{"compound": "monoclinic CoNi2Pt3Al6", "space_group": "Pm", "method": "r²SCAN", "⟨d_NN⟩ (Pt site, 14-fold coordination) [Å]": 2.765}